Computed values

Calculations on amorphous Si79Ca21 oxynitride with 32% N with r²SCAN+rVV10 (remark: a learned potential made the glass) yield a vibrational entropy at room temperature of 1.67 k_B per atom and a ZPE of 99.3 meV per atom.

With r²SCAN+rVV10, we obtain for amorphous In0.54Sn0.4Si0.06O1.73 (remark: a learned potential made the glass) a vibrational entropy at room temperature of 2.50 k_B per atom and a ZPE of 66.7 meV per atom.

With r2SCAN meta-GGA, we obtain for amorphous Zr51B20Si15P14 (remark: a learned potential made the glass) a vibrational entropy at room temperature of 3.10 k_B per atom and a ZPE of 49.6 meV per atom.

With r²SCAN+rVV10, we obtain for amorphous Al0.56Hf0.44O1.72 (remark: a learned potential made the glass) a vibrational entropy at room temperature of 1.98 k_B per atom and a ZPE of 79.9 meV per atom.

With r²SCAN+rVV10, we obtain for amorphous Ca0.4Si0.38Al0.22O1.49 (remark: a learned potential made the glass) a vibrational entropy at room temperature of 2.02 k_B per atom and a ZPE of 85.8 meV per atom.

Calculations on amorphous Sc0.37Hf0.35Zr0.28OxNy (N/(N+O) = 0.12) with r²SCAN+rVV10 (remark: a learned potential made the glass) yield a vibrational entropy at room temperature of 2.29 k_B per atom and a ZPE of 68.0 meV per atom.

With r²SCAN+rVV10, we obtain for amorphous As15Ge7Se78 (remark: a learned potential made the glass) a vibrational entropy at room temperature of 5.15 k_B per atom and a ZPE of 25.9 meV per atom.

With r²SCAN+rVV10, we obtain for amorphous S7Sn8Te85 (remark: a learned potential made the glass) a vibrational entropy at room temperature of 6.09 k_B per atom and a ZPE of 17.4 meV per atom.

Calculations on amorphous Ge5Se50Te45 with r²SCAN+rVV10 (remark: a learned potential made the glass) yield a vibrational entropy at room temperature of 5.72 k_B per atom and a ZPE of 20.7 meV per atom.

With r2SCAN meta-GGA, we obtain for amorphous Cr0.5Al0.25C0.25 (remark: a learned potential made the glass) a vibrational entropy at room temperature of 2.42 k_B per atom and a ZPE of 61.6 meV per atom.

Calculations on amorphous Sn0.58Al0.23In0.19O1.79 with r²SCAN+rVV10 (remark: a learned potential made the glass) yield a vibrational entropy at room temperature of 2.24 k_B per atom and a ZPE of 72.1 meV per atom.

With r²SCAN+rVV10, we obtain for amorphous Hf0.73Lu0.27O1.865 (remark: a learned potential made the glass) a vibrational entropy at room temperature of 2.59 k_B per atom and a ZPE of 64.7 meV per atom.

Calculations on amorphous Si52Al36B12 oxide with r²SCAN+rVV10 (remark: a learned potential made the glass) yield a vibrational entropy at room temperature of 1.66 k_B per atom and a ZPE of 103 meV per atom.

With r²SCAN+rVV10, we obtain for amorphous Si50La21Ti19Al10 oxide (remark: a learned potential made the glass) a vibrational entropy at room temperature of 2.04 k_B per atom and a ZPE of 87.4 meV per atom.

With r²SCAN+rVV10, we obtain for amorphous Hf0.5La0.39Si0.11OxNy (N/(N+O) = 0.47) (remark: a learned potential made the glass) a vibrational entropy at room temperature of 2.69 k_B per atom and a ZPE of 64.7 meV per atom.

With r²SCAN+rVV10, we obtain for amorphous Si–C–H (41 at.% Si, 27 at.% C and 32 at.% H, density 2.045 g/cm³) (remark: a learned potential made the glass; the alloy has partly unmixed) a vibrational entropy at room temperature of 1.25 k_B per atom and a ZPE of 138 meV per atom.

Calculations on amorphous Ni71P23Si6 with r2SCAN meta-GGA (remark: a learned potential made the glass) yield a vibrational entropy at room temperature of 3.36 k_B per atom and a ZPE of 42.0 meV per atom.

Calculations on amorphous Ge14S25Se25Te36 with r²SCAN+rVV10 (remark: a learned potential made the glass) yield a vibrational entropy at room temperature of 5.03 k_B per atom and a ZPE of 28.0 meV per atom.

Calculations on amorphous Al0.59Sr0.29Hf0.12O1.415 with r²SCAN+rVV10 (remark: a learned potential made the glass) yield a vibrational entropy at room temperature of 2.20 k_B per atom and a ZPE of 76.8 meV per atom.

With r²SCAN+rVV10, we obtain for amorphous Ta0.5Ti0.22Ge0.2Nb0.08O2.29 (remark: a learned potential made the glass) a vibrational entropy at room temperature of 2.36 k_B per atom and a ZPE of 73.9 meV per atom.

Calculations on amorphous HfTiO4 with r²SCAN+rVV10 (remark: a learned potential made the glass) yield a vibrational entropy at room temperature of 2.21 k_B per atom and a ZPE of 71.8 meV per atom.

With r²SCAN+rVV10, we obtain for amorphous Ga11Ge31Se48Te10 (remark: a learned potential made the glass) a vibrational entropy at room temperature of 4.85 k_B per atom and a ZPE of 26.4 meV per atom.

With r²SCAN+rVV10, we obtain for amorphous B0.58Si0.24Y0.18O1.62 (remark: a learned potential made the glass) a vibrational entropy at room temperature of 1.72 k_B per atom and a ZPE of 111 meV per atom.

Calculations on amorphous C–H (51 at.% C and 49 at.% H, density 2.168 g/cm³) with r²SCAN+rVV10 (remark: a learned potential made the glass; the glass is under strong stress) yield a vibrational entropy at room temperature of 0.446 k_B per atom and a ZPE of 251 meV per atom.